## Al6Cu4CoRu in P2/m, #10
LDA results
cell volume: 157.9 Å³
number of formula units Z: 1
volume per atom: 13.16 Å³

## In4PAs3 in R3m, #160
GFN1-xTB (tight binding) results
cell volume (hexagonal axes, 24 atoms): 664.0 Å³

## Ni5CoIr2Si8 in Pm, #6
GFN1-xTB (tight binding) results
remark: doubtful: it relaxed to a cell whose proportions differ from the given one's by over 8%
cell volume: 224.6 Å³
number of atoms in the cell: 16

## Al4Cu3Ir in Cmmm, #65
PBEsol results
cell volume (16 atoms): 208.5 Å³

## CuTmGe in P63mc, #186
HSE06 results
remark: doubtful
cell volume: 110.3 Å³
number of atoms in the cell: 6

## U3Si in I4/mcm, #140
RPBE results
cell volume: 313.1 Å³
number of formula units Z: 4
volume per atom: 19.57 Å³

## GaAlInScO6 in Cm, #8
SevenNet-l3i5 (machine-learned potential) results
cell volume (20 atoms): 243.5 Å³

## PbO2 in Pnnm, #58
r2SCAN results
cell volume: 84.58 Å³
number of formula units Z: 2

## Al8Fe4Hf in I4/mmm, #139
r2SCAN results
cell volume: 363.5 Å³
number of formula units Z: 2

## Zn2CuPdLa4 in P-6m2, #187
r2SCAN+D3(BJ) results
cell volume (Z = 1): 205.5 Å³

## GaAgSrCa in F-43m, #216
PET-OMAD-S (machine-learned potential) results
cell volume: 418.9 Å³
number of formula units Z: 4

## CoCuW2P4 in P-3m1
HSE06 results
cell volume (8 atoms): 109.2 Å³

## AlCu2Ag in P3m1, #156
EAM (force field) results
cell volume (Z = 3): 175.3 Å³

## ScAuO3 in C2/c, #15
PBE results
cell volume (Z = 4): 267.1 Å³

## ZrAu2Cl6 in P-3m1, #164
SevenNet-l3i5 (machine-learned potential) results
remark: doubtful: it relaxed to a cell whose proportions differ from the given one's by over 8%
cell volume (Z = 1): 360.6 Å³

## Cd4S3Se in Cm, #8
PET-OMat-S (machine-learned potential) results
cell volume: 433.2 Å³
number of atoms in the cell: 16